BaGe(SO4)2 (#166) was studied in HSE06, where its computed E_gap equals 5.2 eV.

Within GW (G0W0@r2SCAN), LuMoO4Cl (P-1) is found to have a computed E_gap of 5.6 eV.

Within HSE06, C12H18N2O2 (#15) is found to have a computed E_gap of 4.2 eV.

In experiments on WO3 (P21/c), the band gap is 2.8 eV (approximate). Within HSE06, WO3 (#167) is found to have a computed E_gap of 2.1 eV.

MnAu2(CN)8·8H2O (#2) was studied in HSE06, where its computed E_gap equals 3.6 eV.

Within HSE06, BaGe2F6 (#15) is found to have a computed E_gap of 5.4 eV.

Within HSE06, Ni2CuAl (#139) (-0.5% biaxial strain in the (001) plane) is found to have a computed E_gap of 0.0 eV.

Experiment gives Mg2Si (Fm-3m) a band gap of 0.77 eV (antifluorite, 0 K). Within GW (G0W0@r2SCAN), Mg2Si (Fm-3m) is found to have a computed E_gap of 0.8 eV.

Within r2SCAN, BaSr2ZnO4 (#63) is found to have a computed E_gap of 3.4 eV.

As measured, GaAs0.25P0.75 (alloy, F-43m) has a band gap of 2.12 eV (300 K, indirect, single-crystal epitaxial film, optical measurement). ordered GaAs0.25P0.75 (#215) was studied in HSE06, where its computed E_gap equals 1.9 eV.

Pb2BrF3 (#12) was studied in HSE06, where its computed E_gap equals 4.6 eV.

C8H17Cl4N3O4Sn (Ima2) was studied in HSE06, where its computed E_gap equals 5.1 eV.

BaSrTl4Te4 (#10) was studied in HSE06, where its computed E_gap equals 1.5 eV.

Within r2SCAN+rVV10, Sn5SbTe4 (I4/m) is found to have a computed E_gap of 0.0 eV.

Within PBEsol, CuAgC4N6 (Amm2) (-1% biaxial strain in the (001) plane) is found to have a computed E_gap of 2.3 eV.

Rb2HgSe2 (#139) (on the lattice of K2HgSe2) was studied in SOGGA11, where its computed E_gap equals 2.4 eV.